First-principles data

Rb2LiNiCl6 [P-3m1] | r²SCAN+U+rVV10 | unit cell volume: 237.0 Å³ | number of atoms in the cell: 10 | volume per atom: 23.70 Å³
In3Ga3Se5Te [Cm] | MACE-MPA-0+D3(BJ) (machine-learned potential) | unit cell volume: 672.7 Å³ | number of formula units Z: 2
In3GaP3Sb [Pm] | rSCAN | unit cell volume: 211.3 Å³ | number of formula units Z: 1
CoGa3 [P4_2/mnm] | RPBE | unit cell volume: 261.4 Å³ | number of atoms in the cell: 16
CuHg2GaS4 [I-42m] | PET-OMat-S (machine-learned potential) | unit cell volume (Z = 2): 364.1 Å³ | volume per atom: 22.75 Å³
K2BaO2 [P-3m1] | r2SCAN | unit cell volume (5 atoms): 106.2 Å³ | volume per atom: 21.23 Å³
Ta2NbAsP2 [Amm2] | PBEsol | unit cell volume: 192.3 Å³ | number of formula units Z: 2 | volume per atom: 16.02 Å³
Nb14MoGa [P4/mmm] | r2SCAN | unit cell volume: 283.0 Å³ | number of atoms in the cell: 16
Ca2HgO3 [Immm] | MACE-MPA-0 (machine-learned potential) | unit cell volume (Z = 2): 172.7 Å³
RbScTe2 [P-3m1] | r²SCAN+rVV10 | unit cell volume: 135.5 Å³ | number of formula units Z: 1 | volume per atom: 33.88 Å³
BAl6N6Sb [R3m] | PBEsol | unit cell volume (hexagonal axes, Z = 3): 489.0 Å³ | volume per atom: 11.64 Å³
Mg2RuCu [P4/mmm] | HSE12s | unit cell volume (4 atoms): 59.55 Å³
YSc5N6 [C2/m] | PET-OMAD-S (machine-learned potential) | unit cell volume (24 atoms): 280.7 Å³ | volume per atom: 11.69 Å³
CsTaSe3 [Cmc21] | r²SCAN+rVV10 | unit cell volume: 603.4 Å³ | number of formula units Z: 4
L21 Ru2MnGe | r2SCAN | unit cell volume (Z = 4): 213.0 Å³
Sr6Ta2O11 [P1] | r2SCAN | unit cell volume: 586.3 Å³ | number of atoms in the cell: 38 | volume per atom: 15.43 Å³